crystal & symmetry & system & functional & result & experimental value \\
\hline
Cd$_6$I$_3$InSb$_4$ & R3 & - & r2SCAN+rVV10, harmonic, at constant volume & isochoric heat capacity at 298 K from r2SCAN harmonic lattice dynamics 342 J/(mol K) & - \\
AgLaO$_3$ & Pbcm & - & DFT (r2SCAN) & C$_V$ at 50 K 20.0 J/(mol K); C$_V$ at 100 K 48.5 J/(mol K); C$_V$ at 200 K 84.5 J/(mol K); C$_V$ at 298 K 101.5 J/(mol K); C$_V$ at 600 K 118.0 J/(mol K); C$_V$ at 1000 K 122.0 J/(mol K) & - \\
CrRuTa$_2$ & Fm-3m & - & DFT (PBEsol) & frequency of the lowest Γ-point optical mode (negative values denote imaginary frequencies) 168.3 1/cm; average linear CTE at room temperature 5.636 10⁻⁶/K; mean Gruneisen parameter ⟨γ⟩ (300 K) 1.712; C$_p$ at room temperature 94.56 J/(mol K); S_298.15 121.16 J/(mol K) & - \\
CoFe$_4$Sb$_4$ & I4/m & - & PBEsol+DMFT & coefficient of the T-linear term in the electronic heat capacity 85.239 mJ/(mol K²) & - \\
Ba$_2$IrMnO$_6$ & Fm-3m & - & r2SCAN+U & vib. entropy (50 K) 23 J/(mol K); vib. entropy (100 K) 83 J/(mol K); vib. entropy (200 K) 189 J/(mol K); vib. entropy (298 K) 268 J/(mol K); vib. entropy (600 K) 426 J/(mol K); vib. entropy (1000 K) 550 J/(mol K) & - \\
CaO$_5$Te$_2$ & P2$_1$/c & - & DFT (r2SCAN) & vib. entropy (50 K) 21.6 J/(mol K); vib. entropy (100 K) 60.0 J/(mol K); vib. entropy (200 K) 131.2 J/(mol K); vib. entropy (298 K) 188.8 J/(mol K); vib. entropy (600 K) 310.4 J/(mol K); vib. entropy (1000 K) 407.2 J/(mol K) & - \\
C$_{18}$H$_{12}$CuS$_{12}$ & P-1 & -0.75% equibiaxial strain in (010) & PBEsol+DMFT & coefficient of the T-linear term in the electronic heat capacity 21.67 mJ/(mol K²) & - \\
(101)-oriented Cr$_2$Ga$_4$Sc surface & I4/mmm & 3.9 Å slab & PBEsol+DMFT & coefficient of the T-linear term in the electronic heat capacity 17.304 mJ/(mol K²) & - \\
nevskite (bismuth monoselenide) (BiSe) & P-3m1 & - & r2SCAN+rVV10 & electronic part of the specific heat 0.2 J/(mol K) & - \\
CdS (cadmium(II) sulfide) & R3m & - & r2SCAN+rVV10 & vib. entropy (50 K) 13.8 J/(mol K); vib. entropy (100 K) 30.0 J/(mol K); vib. entropy (200 K) 55.6 J/(mol K); vib. entropy (298 K) 73.4 J/(mol K); vib. entropy (600 K) 106.8 J/(mol K); vib. entropy (1000 K) 132.0 J/(mol K) & CdS (greenockite, P63mc): standard entropy = 70.3 J/(mol K) \\
AsCuNi & P4/nmm & - & DFT (r2SCAN) & energy above the convex hull 67 meV/atom; cohesive energy (E$_{coh}$) 3.94 eV atom⁻¹; DOS at the Fermi level 0.62 per eV per atom; unenhanced Sommerfeld coefficient γ 4.35 mJ/(mol K²); crystal density 8.23 g/cm3 & - \\
CuMnNiO$_4$ & Imma & - & harmonic phonons (r2SCAN+U, with PBEsol+U's Born charges) & upper limit over lower limit of the lowest-frequency gap in the r2SCAN+U phonon spectrum (set to 1 without a gap) 1.01; zero-point energy (r2SCAN+U) 69.5 meV/atom; vibrational contribution to the entropy at T = 298 K from r2SCAN with a Hubbard U correction 121.8 J/(mol K); harmonic isochoric heat capacity at 298 K from r2SCAN with a Hubbard U correction 130.9 J/(mol K) & - \\
K$_6$PbSe$_4$ & P6$_3$mc & - & r2SCAN+rVV10, harmonic & upper-to-lower edge frequency ratio of the lowest phonon band gap (r2SCAN, 1 if no gap) 1; DFT-r2SCAN zero point energy 17.9 meV/atom; vibrational entropy S$_{vib}$ at 298 K (r2SCAN) 524 J/(mol K) & - \\
CuO$_6$SrTe$_2$ & C2/c & - & DFT (r2SCAN) & C$_V$ at 50 K 54 J/(mol K); C$_V$ at 100 K 109 J/(mol K); C$_V$ at 200 K 168 J/(mol K); C$_V$ at 298 K 199 J/(mol K); C$_V$ at 600 K 233 J/(mol K); C$_V$ at 1000 K 243 J/(mol K) & - \\
Cu$_2$MnSc$_3$ & P4/mmm & - & DFT (r2SCAN) & energy above the convex hull 35 meV/atom; cohesive energy (E$_{coh}$) 4.04 eV atom⁻¹; DOS at the Fermi level 0.59 per eV per atom; unenhanced Sommerfeld coefficient γ 8.40 mJ/(mol K²); crystal density 4.93 g/cm3 & - \\
Ag$_2$GeMgSe$_4$ & I-4 & - & first-order quasi-harmonic phonons in HSE06 (with r2SCAN's k-mesh correction) & average linear thermal expansion coefficient at room temperature (HSE06) 7.9 10⁻⁶/K; HSE06 mean CLTE, 300 K to 1000 K 8.4 10⁻⁶/K; average Grüneisen parameter at room temperature (HSE06) 0.75; rate of pressure rise with temperature at constant volume (HSE06, 300 K) 1.13 MPa/K; B$_{Reuss}$ at room temperature from HSE06 47.0 GPa; C$_p$(300 K) from HSE06 190.4 J/(mol K) & - \\